First-principles data

Calculations on Al4Co4SiGe3 (space group I4mm) with SevenNet-l3i5 (machine-learned potential) yield a cell volume of 339.1 Å³ and a number of formula units Z of 2.
Calculations on Kr (space group P63/mmc) with rVV10 yield a cell volume of 84.70 Å³ and a number of atoms in the cell of 2.
With r²SCAN, we obtain for Ge4Si3C (space group Pm) a cell volume of 149.3 Å³ and a number of atoms in the cell of 8.
Calculations on MgNaAs (space group P4/nmm) with GGA-PBEsol yield a cell volume (Z = 2) of 136.5 Å³ and a volume per atom of 22.75 Å³.
With r²SCAN, we obtain for Sn6Ti5Sc5 (space group Amm2) a cell volume of 674.9 Å³, a number of formula units Z of 2 and a volume per atom of 21.09 Å³.
Calculations on Nb2Mn4O9 (space group P-3c1) with B3LYP yield a cell volume (Z = 2) of 358.5 Å³.
With PET-OMat-S (machine-learned potential), we obtain for TiSe2 (space group Fd-3m) a cell volume (48 atoms) of 1079 Å³ and a volume per atom of 22.47 Å³.
With r2SCAN+rVV10, we obtain for InPdRhMn (space group I-4m2) a cell volume (8 atoms) of 123.5 Å³ and a volume per atom of 15.44 Å³.
With r2SCAN+rVV10, we obtain for C14H10N2Se (space group C2/c) a cell volume (Z = 4) of 1071 Å³.
Calculations on MoSeTe (space group Pnma) with r2SCAN+D3(BJ)-ATM yield a cell volume of 283.5 Å³ and a number of formula units Z of 4.
With r²SCAN, we obtain for KBaCu (space group P-3m1) a cell volume of 288.1 Å³, a number of formula units Z of 2 and a volume per atom of 48.02 Å³.
With r2SCAN0, we obtain for IrSi3 (space group P63mc) a cell volume (8 atoms) of 120.1 Å³ and a volume per atom of 15.01 Å³.
Calculations on Ti3WN2 (space group Imma) with r2SCAN+SOC yield a cell volume (24 atoms) of 292.8 Å³.
Calculations on BaSrBi2NiTe2O12 (space group R3) with r²SCAN yield a cell volume (hexagonal axes) of 753.7 Å³ and a number of formula units Z of 3.
With r²SCAN, we obtain for NaHgAuO2 (space group Cc) a cell volume of 337.6 Å³, a number of atoms in the cell of 20 and a volume per atom of 16.88 Å³.
With r2SCAN+D3(BJ), we obtain for Ca2AlTaO6 (space group P4/mmm) a cell volume (10 atoms) of 114.4 Å³.
Calculations on Zr3Al2 (space group P42/mnm) with GGA-PBEsol yield a cell volume of 398.6 Å³, a number of atoms in the cell of 20 and a volume per atom of 19.93 Å³.
Calculations on HfCs2F6 (space group P-3m1) with r²SCAN yield a cell volume of 175.9 Å³ and a number of formula units Z of 1.
With GGA-PBEsol, we obtain for Cs2AgSbBr6 double perovskite (space group Fm-3m) a cell volume of 1363 Å³, a number of atoms in the cell of 40 and a volume per atom of 34.08 Å³.
With r²SCAN, we obtain for Al2Ga5Mg2 (space group P-1) a cell volume of 169.2 Å³, a number of atoms in the cell of 9 and a volume per atom of 18.80 Å³.
With MACE-MPA-0 (machine-learned potential), we obtain for InAlS3 (space group R3c) a cell volume (hexagonal axes) of 595.3 Å³ and a number of formula units Z of 6.
With LDA, we obtain for Hg3Mg3Se5Te (space group P3m1) a cell volume of 340.5 Å³ and a number of formula units Z of 1.
With GGA-PBE, we obtain for TbNi5Hg (space group R-3m) a cell volume (hexagonal axes) of 606.1 Å³, a number of formula units Z of 6 and a volume per atom of 14.43 Å³.
With r²SCAN, we obtain for TaRu7 (space group P-6m2) a cell volume (8 atoms) of 112.1 Å³.